DFT results

## TlFrS in Pnma
r2SCAN+SOC results
Eg (r2SCAN+SOC): 1.83 eV

## PbLi₂Rb₂O₄ in C2/m
r2SCAN+SOC results
Eg (r2SCAN+SOC): 2.10 eV

## ZnSeO3 in P21/c
r2SCAN+SOC results
Eg (r2SCAN+SOC): 4.27 eV

## BiSrBaAt in R3m
r2SCAN+SOC results
Eg (r2SCAN+SOC): 0.81 eV

## BaAgNpO5 in C2/c
r2SCAN+SOC results
Eg (r2SCAN+SOC): 0.68 eV

## Sn₂Ti₂K₂O₇ in P-3m1
r2SCAN+SOC results
Eg (r2SCAN+SOC): 2.72 eV

## Sc₂Ag₂GeO₆ in C2/m
r2SCAN+SOC results
Eg (r2SCAN+SOC): 2.33 eV

## YInS3 in Ama2
r2SCAN+SOC results
Eg (r2SCAN+SOC): 2.45 eV

## Rb₃Ta₃O₁₂B₂ in P-62m
r2SCAN+SOC results
Eg (r2SCAN+SOC): 3.15 eV

## RaPdO2 in Cmcm
r2SCAN+SOC results
Eg (r2SCAN+SOC): 1.01 eV

## BiICl₂ in C2/m
r2SCAN+SOC results
Eg (r2SCAN+SOC): 1.90 eV

## C₁₇H₁₄ClNO₅ in P-1
r2SCAN+SOC results
Eg (r2SCAN+SOC): 2.32 eV

## sodium phosphite in P2₁/c
r2SCAN+SOC results
Eg (r2SCAN+SOC): 6.55 eV

## Cd₂K₃SbO₆ in C2/m
r2SCAN+SOC results
Eg (r2SCAN+SOC): 2.36 eV

## ordered CuGaTe₁.₅Se₀.₅ in C2
r2SCAN+SOC results
Eg (r2SCAN+SOC): 0.58 eV